DFT results

According to PBEsol, Ta3Cr3Ge2 (R32) has a unit cell volume (hexagonal axes) of 342.2 Å³ and a number of formula units Z of 3.